First-principles data

compound & symmetry & method & remark & result \\
\hline
melt-quenched amorphous Co0.89P0.11 & - & r2SCAN & a learned potential made the glass; some cells are partly ordered & ρ 8.48 g/cm³ \\
ZrVP & Pnma & r2SCAN & - & percent expansion of the a axis for 1% volume expansion 0.30; percent change in lattice parameter b per 1% change in volume 0.35; Δc/c (%) per 1% ΔV/V 0.35 \\